Computed values

YAu2Tl [Fm-3m]
functional: PET-OMat-S (machine-learned potential)
lowest optical-branch frequency at the BZ center (negative for an imaginary mode): 56.92 cm⁻¹

W4S3Se5 [Pm]
functional: rev-vdW-DF2
cell volume per atom: 20 A^3/atom

C6Mo3Si2Ti [P3m1, trigonal], Zr-for-Ti substitution (ZrTi), 1 out of 4
functional: PET-OMat-S (machine-learned potential)
ΔE_sub: 0.5 eV

Ba2Ag3Zn2 [C2/m]
functional: r2SCAN
L* (CIELAB colour): 82
color coordinate a*: 1
b*: 0.00
chroma C*: 1

amorphous Si4O5N2, N vacancy
functional: HSE06
remark: this method missed its lab check in oxides; a learned potential made the glass; HSE06 spreads holes too much in silica; only 2 of 6 sites gave a value
spread (1σ) across sites of the vertical defect level above Ev for charge +1 to 0: 0.97 eV

NiPtSi8Ti6 [Pm, monoclinic], neutral Ti monovacancy (VTi) (site 3 of 6), relative to the pure elements, supercell of 32 atoms
functional: rev-vdW-DF2
remark: doubtful: it includes the strain energy of another functional's geometry
ΔEf: 2.0 eV

NaAgCl3 [R-3c]
functional: HSE06
calculated energy band gap: 0.0 eV

Gd4O4Se4Ti [C2/m, monoclinic]
functional: r2SCAN
magnetic transition temperature from mean-field theory (MFT): 11 K
Weiss constant θ: -19 K

AgCl8Hg2Rb3 [P-3m1, trigonal]
functional: r2SCAN+rVV10
calculated energy band gap: 1.8 eV

amorphous LaAlO3, Hf on La's site, mean over sites
functional: HSE06
remark: this method failed its lab check; a learned potential made the glass
transition level ε(0/+1) measured from the VBM: 4.61 eV
transition level ε(0/+1) measured down from the CBM: 0.66 eV
transition level ε(−1/0) measured from the VBM: 4.79 eV
transition level ε(−1/0) measured down from the CBM: 0.48 eV
transition level ε(−1/+1) measured from the VBM: 4.70 eV
transition level ε(−1/+1) measured down from the CBM: 0.57 eV

LaRh2Sb [Pnma, orthorhombic]
functional: r2SCAN
real permittivity ε′ at 633 nm: 2.8
dielectric loss factor ε″ at 633 nm wavelength: 18

BaF8Li2Pa [I-4, tetragonal]
functional: r2SCAN
E_f: -3.8 eV atom⁻¹

Hf6Ta [I4/mmm, tetragonal]
functional: mBEEF
cell volume per atom: 21 A^3/atom

smirnite (Bi2O5Te), Sn-for-Bi substitution (SnBi), multiplicity 4, Wyckoff letter c, fractional position 0.38, 0.25, 0.48
functional: HSE06
transition level ε(−1/+1) measured from the VBM: 2.25 eV
transition level ε(−1/+1) measured down from the CBM: 0.89 eV

Ba7O24SrTi8 [I4mm, tetragonal], conduction electrons
functional: r2SCAN with spin–orbit coupling
max. power factor/τ (T = 300 K): 10 ×10¹⁰ W/(m K² s)
max. power factor/τ (T = 600 K): 24 ×10¹⁰ W/(m K² s)
max. power factor/τ (T = 900 K): 37 ×10¹⁰ W/(m K² s)

Co3Fe [Fm-3m, cubic]
functional: r2SCAN
electron occupation of the 3d subshell per iron atom: 6.7
band center ε_3d − EF of occupied Fe states: -3.23 eV
electron occupation of the 3d subshell per cobalt atom: 7.7
band center ε_3d − EF of occupied Co states: -3.21 eV